{"compound": "Ga3AlP2As2", "space_group": "Cm", "method": "DFT-PBEsol", "unit cell volume [Å³]": 342.8, "number of formula units Z": 2}
{"compound": "ordered HgS0.25Se0.5Te0.25", "space_group": "#6", "method": "Stillinger-Weber (force field)", "unit cell volume [Å³]": 228.8, "number of atoms in the cell": 8, "volume per atom [Å³]": 28.59}
{"compound": "BrCl", "space_group": "Cm", "method": "PET-OMat-S+D3(BJ) (machine-learned potential)", "unit cell volume (8 atoms) [Å³]": 255.4}
{"compound": "ReIn3P2", "space_group": "#187", "method": "r²SCAN+rVV10", "unit cell volume (6 atoms) [Å³]": 125.3}
{"compound": "KNaTaNbO6", "space_group": "Pmmm", "method": "SevenNet-l3i5 (machine-learned potential)", "unit cell volume (10 atoms) [Å³]": 129.9, "volume per atom [Å³]": 12.99}
{"compound": "V5Mg", "space_group": "#65", "method": "r²SCAN+D3(BJ)-ATM", "unit cell volume (Z = 2) [Å³]": 168.8}
{"compound": "Pb5SSe4", "space_group": "I4/mmm", "method": "DFT-PBEsol", "unit cell volume [Å³]": 557.8, "number of formula units Z": 2, "volume per atom [Å³]": 27.89}
{"compound": "C6H5IN2O2", "space_group": "#2", "method": "r²SCAN+rVV10", "unit cell volume (32 atoms) [Å³]": 362.2, "volume per atom [Å³]": 11.32}
{"compound": "Sc2AuAl3", "space_group": "#166", "method": "DFT-r2SCAN", "unit cell volume (hexagonal axes) [Å³]": 321.8, "number of formula units Z": 3}
{"compound": "Cs2NiSnCl6", "space_group": "P-6m2", "method": "r²SCAN+rVV10", "unit cell volume (Z = 2) [Å³]": 576.8}
{"compound": "AlSb", "space_group": "F-43m", "method": "SevenNet-0 (machine-learned potential)", "unit cell volume [Å³]": 241.9, "number of atoms in the cell": 8}
{"compound": "LaNi4Cu", "space_group": "P-6m2", "method": "DFT-r2SCAN", "unit cell volume (6 atoms) [Å³]": 85.26}